Computed values

crystal, space group, theory, result
MgMn2Sb4O12, P1, HSE, size of the largest magnetic moment inside any manganese atomic sphere 4.16 μ_B
Mg₂VO₄, "I4₁/amd, No. 141", HSE, size of the largest magnetic moment inside any vanadium atomic sphere 0.76 μ_B
La₃Re₂O₁₀, "C2/m, No. 12", HSE, size of the largest magnetic moment inside any rhenium atomic sphere 0.17 μ_B
Cs2CoBr2F2, C2/m, HSE, size of the largest magnetic moment inside any cobalt atomic sphere 2.53 μ_B
RbCdBe₂F₈, "C2/m, No. 12", HSE, size of the largest magnetic moment inside any fluorine atomic sphere 0.42 μ_B
K2NiF4-type Sr₂CoO₄, -, HSE, size of the largest magnetic moment inside any cobalt atomic sphere 2.61 μ_B; size of the largest magnetic moment inside any oxygen atomic sphere 0.10 μ_B
Ba2FePtO6, Fm-3m, HSE, size of the largest magnetic moment inside any iron atomic sphere 3.99 μ_B; size of the largest magnetic moment inside any platinum atomic sphere 0.42 μ_B; size of the largest magnetic moment inside any oxygen atomic sphere 0.20 μ_B
Ac3Ni2ScO9, P-3m1, HSE, size of the largest magnetic moment inside any nickel atomic sphere 1.15 μ_B; size of the largest magnetic moment inside any oxygen atomic sphere 0.15 μ_B
Mg₂ZnNiO₄, "P2/m, No. 10", HSE, size of the largest magnetic moment inside any nickel atomic sphere 1.71 μ_B
NaZr₂VF₁₁, "C2/m, No. 12", HSE, size of the largest magnetic moment inside any vanadium atomic sphere 2.28 μ_B
Nb2O(PO4)2, Cmce, HSE, size of the largest magnetic moment inside any niobium atomic sphere 0.46 μ_B; size of the largest magnetic moment inside any oxygen atomic sphere 0.17 μ_B
BaV₁₃O₁₈, "P1̄, No. 2", HSE, size of the largest magnetic moment inside any vanadium atomic sphere 1.87 μ_B